Computed values

ilmenite FeTiO3 (space group R-3) / vdW-DF3-opt2 / spin magnetic moment μ_S on the iron atom: 3.34 μB; vs measured: ordered moment 4 μB (for Fe, approximate, neutron diffraction)
Y2Ag2Te3Se (space group Cm), holes / r2SCAN with spin–orbit coupling (remark: The undoped crystal's own electrons and holes change the coefficient by 10 μV/K or more up to 10¹⁸ per cm³ at 900 K, and the second set's often at heavier doping and lower temperature too. Those values hang on the gap, and on giving electrons and holes the same relaxation time. r2SCAN usually makes a gap too narrow. HSE06 gives these bands a gap of 1.23 eV) / Seebeck coefficient (1e+18 cm⁻³ doping, 900 K): 493 μV/K / Seebeck coefficient (1e+19 cm⁻³ doping, 900 K): 351 μV/K / Seebeck coefficient (1e+20 cm⁻³ doping, 900 K): 183 μV/K / Seebeck coefficient (1e+21 cm⁻³ doping, 900 K): 105 μV/K
Zn2HfCl8 (space group C2/m) / r2SCAN+rVV10 / calculated direct gap E_g^dir: 3.85 eV / calculated band gap including spin-orbit coupling: 3.81 eV
C16H13ClFN3O2S (space group P-1) / r2SCAN+rVV10 / hole effective mass along the a axis: 1.7 mₑ